Simulation summary

MACE-MPA-0 (a learned potential that was trained on PBE), at its own relaxed structure and not DFT's run on copper aluminate spinel finished: volume of the unit cell (Z = 8) = 545.4 Å³
AM05 run on iron phosphorus trisulfide (space group C2/m) (remark: it relaxed far from the starting structure) finished: conventional cell volume = 594.2 Å³, number of formula units Z = 4, volume per atom = 29.71 Å³